Simulation summary

Within r²SCAN, tetragonal In₂Ir₄EuGe₄ (space group I4̄2m) is found to have a net spin moment of 0.00 μB per atom.

Within MACE-MPA-0 (machine-learned potential), monoclinic Mn₃MgSeSTe₂ (space group Cm) is found to have a shear modulus (VRH average) of 15.48 GPa, an E_Hill of 41.68 GPa, a Poisson's ratio (Voigt–Reuss–Hill average) of 0.346, a polycrystalline longitudinal sound velocity of 4.047 km s⁻¹, a transverse sound velocity vt of the polycrystalline aggregate of 1.962 km s⁻¹ and a Debye temperature derived from elastic moduli of 214.5 K.